First-principles data

crystal, space group, measured, theory, result
AgHf2TeO8, Cmmm, -, r²SCAN and HSE06, ε_∞ 4.80; ionic contribution to the dielectric constant 12.2; refraction index 2.19; birefringence magnitude 0.355; sub-gap reflectivity R 0.139; α_el 19.7 Å³ per formula unit
monoclinic O19 Sr8 V6, "C2, monoclinic", -, DFT-HSE06, ε_∞ 4.90; refraction index 2.21; birefringence magnitude 0.063; sub-gap reflectivity R 0.143; α_el 57.0 Å³ per formula unit
tetragonal Bi2 Fe1 Pd1 Zr2, "I-42d, tetragonal", -, DFT-r2SCAN, ε_∞ 20.6; ionic contribution to the dielectric constant 12.6; refraction index 4.54; birefringence magnitude 0.008; sub-gap reflectivity R 0.408; α_el 26.3 Å³ per formula unit
tetragonal Ba2YCu3O6, -, -, PBEsol+U, ε_∞ 6.16; ionic contribution to the dielectric constant 11.5; refraction index 2.48; birefringence magnitude 0.419; sub-gap reflectivity R 0.181; α_el 26.2 Å³ per formula unit
orthorhombic O3 Pd1 Sr2, "Immm, orthorhombic", -, DFT-HSE06, ε_∞ 4.49; refraction index 2.12; birefringence magnitude 0.200; sub-gap reflectivity R 0.129; α_el 11.6 Å³ per formula unit
tetragonal O4 Pb1 Zr1, "I4_1md, tetragonal", -, DFT-HSE06, ε_∞ 4.94; refraction index 2.22; birefringence magnitude 0.125; sub-gap reflectivity R 0.144; α_el 11.0 Å³ per formula unit
zero-dimensional perovskite Cs4PbBr6, R-3c, -, r²SCAN and r²SCAN+rVV10, ε_∞ 3.01; ionic contribution to the dielectric constant 4.11; refraction index 1.74; birefringence magnitude 0.011; sub-gap reflectivity R 0.072; α_el 44.1 Å³ per formula unit
tetragonal Cu1 Mg7 O8, "P4/mmm, tetragonal", -, DFT-HSE06, ε_∞ 3.34; refraction index 1.83; birefringence magnitude 0.006; sub-gap reflectivity R 0.086; α_el 15.5 Å³ per formula unit
orthorhombic Al1 Ba2 Bi1 Se5, "Cmc2_1, orthorhombic", -, r²SCAN and r²SCAN+rVV10, ε_∞ 6.76; ionic contribution to the dielectric constant 12.8; refraction index 2.60; birefringence magnitude 0.253; sub-gap reflectivity R 0.198; α_el 41.9 Å³ per formula unit
gamma-copper molybdate, -, -, DFT-HSE06, ε_∞ 4.41; refraction index 2.10; birefringence magnitude 0.315; sub-gap reflectivity R 0.126; α_el 9.71 Å³ per formula unit
triclinic N2 O1 Zr2, "P1, triclinic", -, DFT-r2SCAN, ε_∞ 7.04; ionic contribution to the dielectric constant 21.3; refraction index 2.65; birefringence magnitude 0.046; sub-gap reflectivity R 0.205; α_el 10.4 Å³ per formula unit
trigonal Mg1 Sb4 Se7, "P-3m1, trigonal", -, r²SCAN and r²SCAN+rVV10, ε_∞ 17.1; ionic contribution to the dielectric constant 69.7; refraction index 4.14; birefringence magnitude 0.997; sub-gap reflectivity R 0.373; α_el 63.2 Å³ per formula unit
orthorhombic Cr1 Ir1 O8 Sc2, "Cmmm, orthorhombic", -, DFT-HSE06, ε_∞ 8.39; refraction index 2.90; birefringence magnitude 1.063; sub-gap reflectivity R 0.237; α_el 22.5 Å³ per formula unit
GeSiSe3, C2/m, -, DFT-HSE06, ε_∞ 7.14; refraction index 2.67; birefringence magnitude 0.339; sub-gap reflectivity R 0.207; α_el 20.2 Å³ per formula unit
orthorhombic C1 Cu1 F1 K1 O3, "Pmc2_1, orthorhombic", -, DFT-HSE06, ε_∞ 2.63; refraction index 1.62; birefringence magnitude 0.152; sub-gap reflectivity R 0.056; α_el 7.54 Å³ per formula unit
Sr2AlSbTe5, Cmc21, -, r²SCAN and r²SCAN+rVV10, ε_∞ 9.80; ionic contribution to the dielectric constant 22.8; refraction index 3.13; birefringence magnitude 0.334; sub-gap reflectivity R 0.266; α_el 52.9 Å³ per formula unit
orthorhombic MoO3 (molybdenum trioxide), "Pna2_1, orthorhombic", "MoO3 (Pnma): electronic permittivity 5.7, refractive index 2.3", DFT-r2SCAN, ε_∞ 5.30; ionic contribution to the dielectric constant 43.1; refraction index 2.30; birefringence magnitude 0.486; sub-gap reflectivity R 0.155; α_el 7.63 Å³ per formula unit
hexagonal Ba1 H3 Na1 Pd1, "P6_3/mmc, hexagonal", -, DFT-HSE06, ε_∞ 5.16; refraction index 2.27; birefringence magnitude 0.172; sub-gap reflectivity R 0.151; α_el 13.4 Å³ per formula unit
monoclinic indium monoselenide, -, InSe (phase not stated): electronic permittivity 4.9 (along c), DFT-HSE06, ε_∞ 9.49; refraction index 3.08; birefringence magnitude 0.653; sub-gap reflectivity R 0.260; α_el 9.40 Å³ per formula unit
hexagonal HfS2 (hafnium disulfide), "P6_3/mmc, hexagonal", "HfS2 (P-3m1): electronic permittivity 6.2 (in the basal plane, infrared reflectivity), refractive index 2.49", DFT-HSE06, ε_∞ 6.12; refraction index 2.47; birefringence magnitude 0.765; sub-gap reflectivity R 0.180; α_el 11.1 Å³ per formula unit
orthorhombic Ag2 Al1 F5, "Immm, orthorhombic", -, DFT-HSE06, ε_∞ 2.48; refraction index 1.57; birefringence magnitude 0.043; sub-gap reflectivity R 0.050; α_el 8.13 Å³ per formula unit
orthorhombic Ba1 In2 S2 Te2, "Cccm, orthorhombic", -, r²SCAN and r²SCAN+rVV10, ε_∞ 6.09; ionic contribution to the dielectric constant 4.64; refraction index 2.47; birefringence magnitude 0.528; sub-gap reflectivity R 0.179; α_el 35.0 Å³ per formula unit
monoclinic Ag1 Ba1 Bi1 S3, "P2_1/m, monoclinic", -, DFT-HSE06, ε_∞ 7.11; refraction index 2.67; birefringence magnitude 0.389; sub-gap reflectivity R 0.207; α_el 24.8 Å³ per formula unit
monoclinic Ca2 Mn1 Nb2 O8, "C2/c, monoclinic", -, r²SCAN+U and HSE06, ε_∞ 4.10; ionic contribution to the dielectric constant 14.2; refraction index 2.03; birefringence magnitude 0.108; sub-gap reflectivity R 0.115; α_el 19.8 Å³ per formula unit